First-principles data

Task: estimate the r²SCAN result for Al4GaFe7 in P-3m1.
Answer: conventional cell volume 151.0 Å³ and number of atoms in the cell 12

Q: What does SevenNet-l3i5 (machine-learned potential) give for Mn2TaHf in P4/mmm?
A: The conventional cell volume is 60.91 Å³, the number of atoms in the cell is 4 and the volume per atom is 15.23 Å³.

Task: estimate the r²SCAN result for Li6PO5I in F-43m.
Answer: conventional cell volume (Z = 4) 590.5 Å³

Q: What does GGA-PBEsol give for VTl3Se2S2 in Fmm2?
A: The conventional cell volume (Z = 4) is 862.2 Å³ and the volume per atom is 26.94 Å³.

Q: What does HSE give for Ga6PSb5 in C2?
A: The conventional cell volume (24 atoms) is 655.1 Å³ and the volume per atom is 27.30 Å³.

Q: What does HSEsol give for Ag4Cu4Al8Te15Se in P1?
A: The conventional cell volume is 891.8 Å³, the number of atoms in the cell is 32 and the volume per atom is 27.87 Å³.

Task: estimate the DFT-LDA result for Cd3CSe in Pmmm.
Answer: conventional cell volume (5 atoms) 101.1 Å³ and volume per atom 20.23 Å³

Q: What does GGA-PBEsol give for Ag2SrGeS3Se in P2_1?
A: The conventional cell volume (16 atoms) is 360.4 Å³.

Q: What does MS0 give for GaPdMg in I4mm?
A: The conventional cell volume (6 atoms) is 94.03 Å³.

Q: What does GGA-PBEsol give for In2B2P3Sb in R3m?
A: The conventional cell volume (hexagonal axes, 24 atoms) is 474.8 Å³.

Q: What does AM05 give for BaS in F-43m?
A: The conventional cell volume (8 atoms) is 341.9 Å³.

Task: estimate the r²SCAN+rVV10 result for CoRuMgGe in F-43m.
Answer: conventional cell volume (Z = 4) 205.1 Å³